Compound & Space group & Theory & Remark & Result \\
\hline
tetragonal Cd3Se2Te & I-4m2 & r²SCAN & - & cell volume V 370.5 Å³; number of formula units Z 2 \\
tetragonal AlCd3Pd4 & I4/mmm & N12 & doubtful: it relaxed to a cell whose proportions differ from the given one's by over 8% & cell volume V 261.3 Å³; number of formula units Z 2 \\
orthorhombic MgPd5 & Cmmm & LDA & - & cell volume V (Z = 2) 172.1 Å³ \\
rhombohedral C2In3S2Sc & R-3m & PBEsol & - & cell volume V (hexagonal axes, Z = 6) 776.0 Å³ \\
tetragonal Ge7La4Ni6Pt2Si & I-42m & SG4 & - & cell volume V 679.2 Å³; number of formula units Z 2 \\
monoclinic CoFeNi3Pt5 & Cm & PET-OMat-S (machine-learned potential) & - & cell volume V (20 atoms) 265.5 Å³ \\
tetragonal BiIrNSr2 & P4/mmm & r2SCAN+rVV10 & - & cell volume V 122.6 Å³; number of formula units Z 1 \\
trigonal Al2C4Mo3W3 & P-3m1 & PET-OMat-S (machine-learned potential) & - & cell volume V 149.6 Å³; number of formula units Z 1 \\
orthorhombic CuP3Si2 & Imm2 & r²SCAN & - & cell volume V 214.2 Å³; number of formula units Z 2; volume per atom 17.85 Å³ \\
YAgOSe & R3m & PET-OMAD-S (machine-learned potential) & - & cell volume V (hexagonal axes, 12 atoms) 215.8 Å³ \\
SrTi2SnO6 & R32 & PBE & - & cell volume V (hexagonal axes) 366.0 Å³; number of atoms in the cell 30; volume per atom 12.20 Å³ \\
hexagonal AlCu11 & P-62m & r²SCAN & - & cell volume V 139.8 Å³; number of atoms in the cell 12 \\
monoclinic CdGeO8Sn2Zn2 & C2/m & PBEsol & - & cell volume V (28 atoms) 359.0 Å³; volume per atom 12.82 Å³ \\
cubic Co3Fe3Si2 & Pn-3m & r2SCAN+rVV10 & - & cell volume V (Z = 2) 172.3 Å³; volume per atom 10.77 Å³ \\
orthorhombic Al2Ca5Sb6 & Pbam & r²SCAN & - & cell volume V 762.6 Å³; number of formula units Z 2; volume per atom 29.33 Å³ \\
monoclinic Ge2Pd2SSe & P2_1 & PBEsol & - & cell volume V (12 atoms) 210.2 Å³ \\